r²SCAN+rVV10 shifted to the HSE06 gap predicts that NaGaHfCl6 (P-31c) has a refractive index at long wavelengths of 1.88, an electronic permittivity of 3.53, a refractive index at 589 nm of 1.94, a birefringence at long wavelengths of 0.000, a birefringence at 589 nm of 0.004 and a Abbe number of 19. r²SCAN shifted to the HSE06 gap with spin–orbit coupling gives K$_3$IBr$_2$ (#164) a refractive index at long wavelengths of 1.66, an electronic permittivity of 2.75, a refractive index at 589 nm of 1.69, a birefringence at long wavelengths of 0.002, a birefringence at 589 nm of 0.003 and a Abbe number of 32. r²SCAN+rVV10 shifted to the HSE06 gap predicts that RaHgO$_2$ (#166) has a refractive index at long wavelengths of 1.88, an electronic permittivity of 3.55, a refractive index at 589 nm of 1.93, a birefringence at long wavelengths of 0.274, a birefringence at 589 nm of 0.309 and a Abbe number of 23. r²SCAN+rVV10 shifted to the HSE06 gap gives La$_2$H$_2$I$_3$Cl (#156) a refractive index at long wavelengths of 2.16, an electronic permittivity of 4.69, a refractive index at 589 nm of 2.25, a birefringence at long wavelengths of 0.038, a birefringence at 589 nm of 0.046 and a Abbe number of 19. r²SCAN+U shifted to the HSE06 gap gives orthorhombic RbK2CrO4 (Fmm2) a refractive index at long wavelengths of 1.71, an electronic permittivity of 2.94, a refractive index at 589 nm of 1.75, a birefringence at long wavelengths of 0.033, a birefringence at 589 nm of 0.037 and an onset of direct absorption at 1 per μm of 4.10 eV. r²SCAN shifted to the HSE06 gap predicts that Sr$_3$CdF$_8$ (#139) has a refractive index at long wavelengths of 1.49, an electronic permittivity of 2.22, a refractive index at 589 nm of 1.50, a birefringence at long wavelengths of 0.000, a birefringence at 589 nm of 0.000 and a Abbe number of 92. r²SCAN+rVV10 shifted to the HSE06 gap predicts that CaPO$_3$F·2H$_2$O (#2) has a refractive index at long wavelengths of 1.53, an electronic permittivity of 2.35, a refractive index at 589 nm of 1.54, a birefringence at long wavelengths of 0.028, a birefringence at 589 nm of 0.030 and a Abbe number of 85. r²SCAN+rVV10 shifted to the HSE06 gap predicts that RbTlTcBr6 (C2/c) has a refractive index at long wavelengths of 2.08, an electronic permittivity of 4.32, a refractive index at 589 nm of 2.32, a birefringence at long wavelengths of 0.103, a birefringence at 589 nm of 0.228 and an onset of direct absorption at 1 per μm of 2.48 eV. r²SCAN+rVV10 shifted to the HSE06 gap gives CaBi2Se4 (Cmcm) a refractive index at long wavelengths of 3.63, an electronic permittivity of 13.2, a refractive index at 589 nm of 5.00, a birefringence at long wavelengths of 0.275, a birefringence at 589 nm of 1.110 and an onset of direct absorption at 1 per μm of 1.55 eV. r²SCAN+U shifted to the HSE06 gap gives MgCrF$_6$ (#149) a refractive index at long wavelengths of 1.61, an electronic permittivity of 2.61, a refractive index at 589 nm of 1.64, a birefringence at long wavelengths of 0.015, a birefringence at 589 nm of 0.012 and a Abbe number of 25. r²SCAN+rVV10 shifted to the HSE06 gap predicts that RbLiZnTe$_2$ (#119) has a refractive index at long wavelengths of 2.39, an electronic permittivity of 5.71, a refractive index at 589 nm of 2.59, a birefringence at long wavelengths of 0.028, a birefringence at 589 nm of 0.041 and an onset of direct absorption at 1 per μm of 2.56 eV. r²SCAN+rVV10 shifted to the HSE06 gap gives KCd4AsP2 (R-3m) a refractive index at long wavelengths of 3.40, an electronic permittivity of 11.6, a refractive index at 589 nm of 4.50, a birefringence at long wavelengths of 0.424, a birefringence at 589 nm of 0.486 and an onset of direct absorption at 1 per μm of 0.60 eV. r²SCAN+rVV10 shifted to the HSE06 gap gives KLiYCl$_5$ (#15) a refractive index at long wavelengths of 1.64, an electronic permittivity of 2.70, a refractive index at 589 nm of 1.66, a birefringence at long wavelengths of 0.019, a birefringence at 589 nm of 0.020 and a Abbe number of 43. r²SCAN shifted to the HSE06 gap predicts that Ba$_3$Lu$_2$IrO$_9$ (#164) has a refractive index at long wavelengths of 2.35, an electronic permittivity of 5.50, a refractive index at 589 nm of 3.12, a birefringence at long wavelengths of 0.051, a birefringence at 589 nm of 0.577 and an onset of direct absorption at 1 per μm of 1.88 eV. r²SCAN+rVV10 shifted to the HSE06 gap gives C$_9$H$_4$Ag$_2$N$_2$O$_3$ (#15) a refractive index at long wavelengths of 1.96, an electronic permittivity of 3.85, a refractive index at 589 nm of 2.09, a birefringence at long wavelengths of 0.413, a birefringence at 589 nm of 0.457 and an onset of direct absorption at 1 per μm of 2.51 eV. r²SCAN+rVV10 shifted to the HSE06 gap gives C$_3$H$_{12}$N$_{12}$O$_2$ (#2) a refractive index at long wavelengths of 1.70, an electronic permittivity of 2.89, a refractive index at 589 nm of 1.74, a birefringence at long wavelengths of 0.248, a birefringence at 589 nm of 0.284 and a Abbe number of 28. r²SCAN+rVV10 shifted to the HSE06 gap gives C$_{12}$H$_{11}$Cl$_2$N$_3$Zn (#2) a refractive index at long wavelengths of 2.10, an electronic permittivity of 4.39, a birefringence at long wavelengths of 1.054, a birefringence at 589 nm of 3.243 and an onset of direct absorption at 1 per μm of 2.11 eV. r²SCAN+U shifted to the HSE06 gap gives Li$_2$FeTiO$_4$ (#9) a refractive index at long wavelengths of 2.22, an electronic permittivity of 4.93, a refractive index at 589 nm of 2.56, a birefringence at long wavelengths of 0.100, a birefringence at 589 nm of 0.308 and an onset of direct absorption at 1 per μm of 2.19 eV. r²SCAN shifted to the HSE06 gap predicts that Sr2LuBiO6 (P21/c) has a refractive index at long wavelengths of 2.01, an electronic permittivity of 4.04, a refractive index at 589 nm of 2.07, a birefringence at long wavelengths of 0.011, a birefringence at 589 nm of 0.012 and a Abbe number of 22. r²SCAN+rVV10 shifted to the HSE06 gap predicts that C4H16In2N2S7Sb2 (C2/c) has a refractive index at long wavelengths of 2.12, an electronic permittivity of 4.51, a refractive index at 589 nm of 2.23, a birefringence at long wavelengths of 0.159, a birefringence at 589 nm of 0.197 and a Abbe number of 15. r²SCAN+U shifted to the HSE06 gap predicts that MnSO$_4$ (#2) has a refractive index at long wavelengths of 1.64, an electronic permittivity of 2.68, a refractive index at 589 nm of 1.65, a birefringence at long wavelengths of 0.034, a birefringence at 589 nm of 0.037 and a Abbe number of 61. r²SCAN+U shifted to the HSE06 gap gives Ba$_7$Fe$_7$F$_{34}$ (#12) a refractive index at long wavelengths of 1.57, an electronic permittivity of 2.45, a refractive index at 589 nm of 1.59, a birefringence at long wavelengths of 0.007, a birefringence at 589 nm of 0.008 and an onset of direct absorption at 1 per μm of 3.59 eV. r²SCAN shifted to the HSE06 gap predicts that KLiPaS$_3$ (#63) has a refractive index at long wavelengths of 2.09, an electronic permittivity of 4.35, a refractive index at 589 nm of 2.17, a birefringence at long wavelengths of 0.176, a birefringence at 589 nm of 0.210 and an onset of direct absorption at 1 per μm of 2.44 eV. r²SCAN+U+rVV10 shifted to the HSE06 gap gives CsNiSbCl$_6$ (#149) a refractive index at long wavelengths of 1.84, an electronic permittivity of 3.38, a refractive index at 589 nm of 1.89, a birefringence at long wavelengths of 0.043, a birefringence at 589 nm of 0.048 and a Abbe number of 20. r²SCAN shifted to the HSE06 gap predicts that Sr$_2$FeH$_6$ (#225) has a refractive index at long wavelengths of 1.91, an electronic permittivity of 3.64, a refractive index at 589 nm of 1.95, a Abbe number of 34, an onset of direct absorption at 1 per μm of 4.16 eV and a calculated onset above band gap of 0.43 eV. r²SCAN shifted to the HSE06 gap predicts that Sr$_2$CmO$_4$ (#55) has a refractive index at long wavelengths of 2.10, an electronic permittivity of 4.40, a refractive index at 589 nm of 2.36, a birefringence at long wavelengths of 0.227, a birefringence at 589 nm of 0.443 and an onset of direct absorption at 1 per μm of 1.93 eV. r²SCAN+rVV10 shifted to the HSE06 gap gives Na$_2$CdUSe$_4$ (#10) a refractive index at long wavelengths of 2.36, an electronic permittivity of 5.58, a refractive index at 589 nm of 2.51, a birefringence at long wavelengths of 0.209, a birefringence at 589 nm of 0.312 and an onset of direct absorption at 1 per μm of 2.68 eV. r²SCAN shifted to the HSE06 gap gives Sr$_5$Cr$_2$N$_7$ (#2) a refractive index at long wavelengths of 2.41, an electronic permittivity of 5.79, a refractive index at 589 nm of 2.60, a birefringence at long wavelengths of 0.190, a birefringence at 589 nm of 0.267 and an onset of direct absorption at 1 per μm of 2.32 eV. r²SCAN shifted to the HSE06 gap gives BaSeO$_4$ (#88) a refractive index at long wavelengths of 1.73, an electronic permittivity of 3.01, a refractive index at 589 nm of 1.75, a birefringence at long wavelengths of 0.010, a birefringence at 589 nm of 0.010 and a Abbe number of 57. r²SCAN shifted to the HSE06 gap gives LaGd3V4O16 (C222) a refractive index at long wavelengths of 2.04, an electronic permittivity of 4.15, a refractive index at 589 nm of 2.09, a birefringence at long wavelengths of 0.162, a birefringence at 589 nm of 0.176 and a Abbe number of 28. r²SCAN+rVV10 shifted to the HSE06 gap gives RbAlP2S7 (C2) a refractive index at long wavelengths of 2.20, an electronic permittivity of 4.84, a refractive index at 589 nm of 2.29, a birefringence at long wavelengths of 0.140, a birefringence at 589 nm of 0.174 and a Abbe number of 18. r²SCAN shifted to the HSE06 gap gives Sc2AlF9 (P-3m1) a refractive index at long wavelengths of 1.40, an electronic permittivity of 1.96, a refractive index at 589 nm of 1.41, a birefringence at long wavelengths of 0.003, a birefringence at 589 nm of 0.003 and a Abbe number of 86.